* VNi (R-3m): SevenNet-0 (machine-learned potential) total energy with respect to the CsCl structure type -32.33 meV/atom